BaCu2O2(001) [I41/amd]/BaTiO3(100) [P4mm] by r2SCAN+rVV10 with HSE06 band edges → Ev(BaCu2O2) - Ev(BaTiO3) 0.971 eV, Ec(BaCu2O2) - Ec(BaTiO3) 0.271 eV
monoclinic C12H14CaN2O8 (C2/m, monoclinic) by r2SCAN+rVV10 → energy above hull (E_hull) 130 meV atom⁻¹, cohesive energy per atom 5.02 eV per atom, crystal density 1.69 g cm⁻³